First-principles data

Task: estimate the DFT (LDA) result for rhombohedral Cd2Hg2SeTe3 [R3m, #160].
Answer: cell volume (hexagonal axes) 773.5 Å³ and number of formula units Z 3

Q: What does WC give for orthorhombic Mg4SeTe3 [Cmmm, #65]?
A: The unit-cell volume is 399.1 Å³ and the number of formula units Z is 2.

Task: estimate the DFT-r2SCAN result for TaPt2 [I4/mmm].
Answer: unit cell volume (Z = 2) 96.92 Å³ and volume per atom 16.15 Å³

Task: estimate the DFT-r2SCAN result for tetragonal Ba3Sr2Sc4WO13 [P4/mmm, #123].
Answer: cell volume 332.8 Å³ and number of formula units Z 1

Q: What does optPBE-vdW give for orthorhombic ScPdCu2Ni2 [Imm2, #44]?
A: The unit-cell volume (12 atoms) is 162.3 Å³ and the volume per atom is 13.53 Å³.

Task: estimate the r2SCAN+U result for orthorhombic CsCuO2 [Cmcm, #63].
Answer: volume of the unit cell 350.6 Å³ and number of atoms in the cell 16

Q: What does PET-OMat-S (machine-learned potential) give for orthorhombic HfZrNbN3 [Imm2, #44]?
A: The volume of the conventional unit cell (12 atoms) is 139.4 Å³.

Q: What does PBE+D3(BJ) give for orthorhombic ordered Al0.5In0.5N [Amm2, #38]?
A: The volume of the conventional unit cell (24 atoms) is 330.7 Å³.

Task: estimate the DFT-r2SCAN result for Lu3TaO7 [C2221].
Answer: unit-cell volume (44 atoms) 561.0 Å³

Task: estimate the DFT (LDA) result for wurtzite CdTe.
Answer: cell volume V (4 atoms) 130.3 Å³

Q: What does DFT-r2SCAN give for LiIn3 [Pm-3m]?
A: The unit cell volume (4 atoms) is 91.53 Å³ and the volume per atom is 22.88 Å³.

Task: estimate the DFT-r2SCAN result for Y2ScIn [Imm2].
Answer: unit cell volume 222.9 Å³ and number of atoms in the cell 8